{"formula": "TiO2(B)", "sg": "C2/m", "case": "at 600 K", "xc": "r2SCAN", "50% thermal conductivity accumulation frequency at 100 nm grain size [cm^-1]": 99, "90% thermal conductivity accumulation frequency at 100 nm grain size [cm^-1]": 423}
{"formula": "orthorhombic O4 Sc1 V1", "sg": "Cmcm", "case": "vanadium on the Sc site", "xc": "r2SCAN with HSE06 band edges", "remark": "further charges may be stable", "number of unpaired electrons per defect of charge +2": 0.00, "number of unpaired electrons per defect of charge +1": 1, "number of unpaired electrons per defect of charge 0": 2, "number of unpaired electrons per defect of charge -1": 3}
{"formula": "trigonal Mo1 Se3 Te1 V1", "sg": "P3m1", "xc": "r2SCAN+rVV10", "slope of ln(magnetic moment) vs. ln(volume)": 0.43, "bulk modulus (K) [GPa]": 36.6}
{"formula": "trigonal As4 Ca3 Cu2 Zn2", "sg": "P-3m1", "xc": "HSE06+SOC", "electrical conductivity per relaxation time σ/τ of the undoped material at 300 K [×10¹⁸ per Ω m s]": 1.5e-05, "electrical conductivity per relaxation time σ/τ of the undoped material at 600 K [×10¹⁸ per Ω m s]": 0.018, "electrical conductivity per relaxation time σ/τ of the undoped material at 900 K [×10¹⁸ per Ω m s]": 0.25}
{"formula": "Ba3ThSe7", "sg": "Imm2", "xc": "r2SCAN+rVV10", "unit-cell edge length a [angstrom]": 5.825, "lattice parameter b [angstrom]": 12.484, "cell parameter along the c axis [angstrom]": 9.534}
{"formula": "trigonal Ag1 Ir1 O6 Sb1", "sg": "P-31c", "xc": "r2SCAN", "compression modulus [GPa]": 88}
{"formula": "monoclinic Au1 Na3 O6 Zn2", "sg": "C2/m", "xc": "r2SCAN shifted to the HSE06 gap", "refractive index in the long-wavelength limit": 2.16, "high-frequency dielectric constant": 4.67, "real part of the complex refractive index at 589 nm": 2.27, "double refraction at long wavelengths": 0.204, "birefringence value (Δn) at λ = 589 nm": 0.256, "V-number": 13}
{"formula": "TiTa2Nb5", "sg": "I4/mmm", "xc": "r2SCAN", "remark": "metallic, and in good metals electrons carry most of the heat", "electronic thermal conductivity from the Wiedemann–Franz law at 300 K [W m⁻¹ K⁻¹]": 23, "bulk-to-shear modulus ratio": 4.93, "longitudinal wave velocity [km/s]": 4.53, "transverse sound velocity [km/s]": 1.81, "mean sound velocity vm [km/s]": 2.05, "θ_Debye [K]": 233, "minimal lattice thermal conductivity (k_min) [W m⁻¹ K⁻¹]": 0.66}
{"formula": "tetragonal Ge1 O4 Zr1", "sg": "I41/a", "case": "native O interstitial (O_i)", "xc": "HSE06", "remark": "further charges may be stable", "transition level (+2/0) above Ev [eV]": 0.97, "transition level (+2/0) below Ec [eV]": 4.80, "transition level (0/-2) above Ev [eV]": 2.95, "transition level (0/-2) below Ec [eV]": 2.83}
{"formula": "ScPS2Se2", "sg": "C2", "xc": "HSE06", "computed bandgap energy [eV]": 1.9}
{"formula": "melt-quenched amorphous Al0.78Si0.22O1.61", "xc": "r2SCAN+rVV10", "remark": "a learned potential made the glass", "mass per unit volume [g/cm^3]": 3.03}
{"formula": "tetragonal Hg1 Pb4 Se5", "sg": "I4/mmm", "xc": "r2SCAN+rVV10", "Pb 6s PDOS per atom integrated over occupied states": 1.9, "band center ε_6s − EF of occupied Pb states [eV]": -7.52, "Pb 6p PDOS per atom integrated over occupied states": 1.6, "Hg 5d PDOS per atom integrated over occupied states": 10, "band center ε_5d − EF of occupied Hg states [eV]": -6.65, "Se 4p PDOS per atom integrated over occupied states": 4.6}